According to r2SCAN + spin-orbit coupling, PdC10N2H10Cl2 in P-1 has a hole-band spin splitting of 0.00 meV, a VB spin-splitting coefficient α of 0.00 eV Å, a spin splitting Δ_CB of 0.00 meV and a CB spin-splitting coefficient α of 0.00 eV Å.
According to r2SCAN + spin-orbit coupling, O3SeZn in C2/m has a hole-band spin splitting of 0.00 meV, a VB spin-splitting coefficient α of 0.00 eV Å, a spin splitting Δ_CB of 0.00 meV and a CB spin-splitting coefficient α of 0.00 eV Å.
According to r2SCAN + spin-orbit coupling, AlPSe in P2_1/m has a hole-band spin splitting of 0.00 meV, a VB spin-splitting coefficient α of 0.00 eV Å, a spin splitting Δ_CB of 0.00 meV and a CB spin-splitting coefficient α of 0.00 eV Å.
At the r2SCAN + spin-orbit coupling level, the rubidium magnesium cadmium chloride Rb3Mg2CdCl9 in P-3m1 shows a hole-band spin splitting of 0.00 meV, a VB spin-splitting coefficient α of 0.00 eV Å, a spin splitting Δ_CB of 0.00 meV and a CB spin-splitting coefficient α of 0.00 eV Å.
According to r2SCAN + spin-orbit coupling, LaPS4 in I4_1/acd has a hole-band spin splitting of 0.00 meV, a VB spin-splitting coefficient α of 0.00 eV Å, a spin splitting Δ_CB of 0.00 meV and a CB spin-splitting coefficient α of 0.00 eV Å.
At the r2SCAN + spin-orbit coupling level, the barium zinc arsenide BaZn2As2 in Fddd shows a hole-band spin splitting of 0.00 meV, a VB spin-splitting coefficient α of 0.00 eV Å, a spin splitting Δ_CB of 0.00 meV and a CB spin-splitting coefficient α of 0.00 eV Å.
At the r2SCAN + spin-orbit coupling level, the potassium arsenide KAs in P2_12_12_1 shows a hole-band spin splitting of 3 meV, a VB spin-splitting coefficient α of 0.20 eV Å, a spin splitting Δ_CB of 0.00 meV and a CB spin-splitting coefficient α of 0.10 eV Å.
According to r2SCAN + spin-orbit coupling, the cesium beryllium vanadium oxide CsBeVO4 in Pnma has a hole-band spin splitting of 0.00 meV, a VB spin-splitting coefficient α of 0.00 eV Å, a spin splitting Δ_CB of 0.00 meV and a CB spin-splitting coefficient α of 0.00 eV Å.
According to r2SCAN + spin-orbit coupling, Cl6Cs2CuSb in Fm-3m has a hole-band spin splitting of 0.00 meV, a VB spin-splitting coefficient α of 0.00 eV Å, a spin splitting Δ_CB of 0.00 meV and a CB spin-splitting coefficient α of 0.00 eV Å.
At the r2SCAN + spin-orbit coupling level, C8H6BrIN2O3 in P-1 shows a hole-band spin splitting of 0.00 meV, a VB spin-splitting coefficient α of 0.00 eV Å, a spin splitting Δ_CB of 0.00 meV and a CB spin-splitting coefficient α of 0.00 eV Å.
According to r2SCAN + spin-orbit coupling, the indium chloride InCl5 in P2/m has a hole-band spin splitting of 0.00 meV, a VB spin-splitting coefficient α of 0.00 eV Å, a spin splitting Δ_CB of 0.00 meV and a CB spin-splitting coefficient α of 0.00 eV Å.
At the r2SCAN + spin-orbit coupling level, the barium tin sulfide BaSnS2 in P2_1/m shows a hole-band spin splitting of 0.00 meV, a VB spin-splitting coefficient α of 0.00 eV Å, a spin splitting Δ_CB of 0.00 meV and a CB spin-splitting coefficient α of 0.00 eV Å.